Computed values

We ran r2SCAN+rVV10 on NaTe in P42/mnm and found that its density is 3.14 g cm⁻³, its formation energy ΔEcp relative to the most competing phases is 109 meV atom⁻¹ and its E_coh is 2.56 eV per atom.
We ran r2SCAN on Gd5O16Rb17 in P21/m (remark: the magnetic order is undecided) and found that its largest local moment is 6.79 Bohr magnetons, its μ_0M_s is 0.00 T and its energy gain of the FM state over the most stable alternative spin configuration is -1 meV per magnetic atom.